Computed values

We ran r2SCAN on Al2InDy5 (#140) and found that its shear modulus is 32 GPa and its Young's modulus is 80 GPa.

When C16 FeZr2 is calculated with r2SCAN, the shear modulus is 18.5 GPa, the Young's modulus is 52.3 GPa, the Poisson ratio is 0.41, the density is 6.94 g/cm³, the hydrostatic bulk modulus is 101 GPa and the universal anisotropy index is 0.51.